First-principles data

The point defect Mg_Al in LiAlSi2O6 (space group C2/c) was studied in r2SCAN with HSE06 band edges (remark: further charges may be stable), where its number of singly occupied orbitals in the 0 charge state equals 1 and its number of singly occupied orbitals in the -1 charge state equals 0.00.
Within r2SCAN with HSE06 band edges, the point defect Cr_Al in aluminum nitride (space group P4_2/mnm) is found to have a number of singly occupied orbitals in the +2 charge state of 1, a number of singly occupied orbitals in the +1 charge state of 2, a number of singly occupied orbitals in the 0 charge state of 3 and a number of singly occupied orbitals in the -1 charge state of 4.
Be on B's site in Ba3Al(BO3)3 (space group R-3) was studied in r2SCAN with HSE06 band edges, where its number of singly occupied orbitals in the +1 charge state equals 0.00, its number of singly occupied orbitals in the 0 charge state equals 1 and its number of singly occupied orbitals in the -1 charge state equals 0.00.
Within r2SCAN with HSE06 band edges, F on S's site in Hf2N2S (space group Immm) is found to have a number of singly occupied orbitals in the +1 charge state of 0.00, a number of singly occupied orbitals in the 0 charge state of 1 and a number of singly occupied orbitals in the -1 charge state of 0.00.
The point defect N_O in germanium monoxide (space group Pca2_1) was studied in r2SCAN+rVV10 with HSE06 band edges (remark: further charges may be stable), where its number of singly occupied orbitals in the 0 charge state equals 1 and its number of singly occupied orbitals in the -1 charge state equals 0.00.
The point defect O_i in antimony(III) sulfate (space group P2_1/c) was studied in r2SCAN with HSE06 band edges, where its number of singly occupied orbitals in the +2 charge state equals 0.00, its number of singly occupied orbitals in the -1 charge state equals 1 and its number of singly occupied orbitals in the -2 charge state equals 0.00.
Sb vacancy in anti-Ruddlesden-Popper Ca4Sb2O (space group I4/mmm) was studied in r2SCAN+rVV10 with HSE06 band edges (remark: further charges may be stable), where its number of singly occupied orbitals in the +2 charge state equals 1 and its number of singly occupied orbitals in the +1 charge state equals 0.00.
The point defect V_O in CuGaOS (space group P2_1/c) was studied in r2SCAN with HSE06 band edges, where its number of singly occupied orbitals in the 0 charge state equals 0.00 and its number of singly occupied orbitals in the -1 charge state equals 1.